Simulation summary

* Bi2FeAlO6 [C2/m]: PBEsol cell volume V (Z = 4) 522.4 Å³, volume per atom 13.06 Å³